First-principles data

Within vdW-DF2, InAg2LaO2Se2 [No. 99] is found to have a volume of the conventional unit cell (8 atoms) of 175.5 Å³ and a volume per atom of 21.94 Å³.
Within LDA, calomel (HgCl) is found to have a conventional cell volume (8 atoms) of 200.2 Å³ and a volume per atom of 25.03 Å³.
La2YScO6 [P3m1] was studied in MACE-MPA-0 (machine-learned potential), where its unit-cell volume equals 147.1 Å³ and its number of atoms in the cell equals 10.
Within r2SCAN, Ag3ZrSi [No. 11] is found to have a volume of the unit cell (80 atoms) of 1399 Å³.
Within SevenNet-l3i5 (machine-learned potential), Sr2SnNbO6 [P4/mmm] is found to have a unit cell volume of 139.1 Å³ and a number of atoms in the cell of 10.
zircon-type ScPO4 [No. 141] was studied in r2SCAN, where its volume of the unit cell (24 atoms) equals 251.3 Å³.
Within PBEsol, WC-type VN is found to have a unit cell volume of 16.67 Å³ and a number of atoms in the cell of 2.
AuFeSr2S4 [No. 2] was studied in r2SCAN, where its cell volume (16 atoms) equals 435.0 Å³ and its volume per atom equals 27.19 Å³.
Within r2SCAN, Hf2BaO5 [No. 65] is found to have a cell volume V (Z = 2) of 225.4 Å³.
ZnCo3Al2 [P4/mmm] was studied in PBEsol, where its unit cell volume equals 67.49 Å³ and its number of atoms in the cell equals 6.
Within PBEsol, Cd5S3SeTe [No. 160] is found to have a volume of the conventional unit cell (hexagonal axes) of 813.4 Å³ and a number of formula units Z of 3.
Within vdW-DF3-opt2, Sb3Te2S [No. 164] is found to have a unit cell volume of 359.5 Å³ and a number of formula units Z of 2.
Within PBE+D3(BJ), MoWS2Se2 [No. 8] is found to have a unit-cell volume of 445.6 Å³, a number of formula units Z of 4 and a volume per atom of 18.57 Å³.
Sr3PbSe4 [P4/mmm] was studied in PBEsol, where its unit-cell volume (Z = 1) equals 235.5 Å³.
Within PET-OMAD-S (machine-learned potential), rock-salt GaAs [Fm-3m] is found to have a cell volume V of 149.4 Å³ and a number of formula units Z of 4.
Within r2SCAN, LiRbO [No. 62] is found to have a volume of the unit cell of 202.3 Å³ and a number of formula units Z of 4.